Computed values

We ran DFT-r2SCAN on MgRhP (Pnma, no. 62) and found that its magnetic moment per formula unit is 0.00 μB. We ran DFT-r2SCAN on Sc4Tc3In (Pmma, no. 51) and found that its magnetic moment per formula unit is 0.00 μB. We ran DFT-r2SCAN on Si2O(SO4)3 (P6322) and found that its magnetic moment per formula unit is 0.00 μB. When Mn2NiAuAs2 (R3m, no. 160) is calculated with revPBE (remark: another spin order may be lower), the magnetic moment per formula unit is 8.98 μB. When Cr2OsO6 (P42/mnm) is calculated with DFT-r2SCAN, the magnetic moment per formula unit is 0.00 μB. When BaTlP (Pnma, no. 62) is calculated with DFT-r2SCAN, the magnetic moment per formula unit is 0.00 μB. We ran r²SCAN+rVV10 on RbKO (F-43m, no. 216) and found that its magnetic moment per formula unit is 0.00 μB. When Pb2SnF6 (Cm, no. 8) is calculated with DFT-r2SCAN, the magnetic moment per formula unit is 0.00 μB. When TiCd2 (P6/mmm, no. 191) is calculated with optB88-vdW, the magnetic moment per formula unit is 0.00 μB. We ran BLYP on MnRuGa2 (P4/mmm, no. 123) (remark: other calculations of this phase find no net moment) and found that its magnetic moment per formula unit is 2.58 μB. We ran r²SCAN+rVV10 on half-Heusler yttrium platinum antimonide and found that its magnetic moment per formula unit is 0.00 μB. When Tl2PtF6 (P-3m1, no. 164) is calculated with r²SCAN+rVV10, the magnetic moment per formula unit is 0.00 μB. We ran DFT-r2SCAN on CaRuO4 (P2/c, no. 13) and found that its magnetic moment per formula unit is 0.00 μB. We ran DFT-r2SCAN on Mg2BN2Br (R-3m, no. 166) and found that its magnetic moment per formula unit is 0.00 μB. We ran r²SCAN+D3 on L12 Mn3Ir (Pm-3m, no. 221) and found that its magnetic moment per formula unit is 3.67 μB. When MnGa3O6 (Ibca, no. 73) is calculated with r²SCAN+U, the magnetic moment per formula unit is 0.00 μB.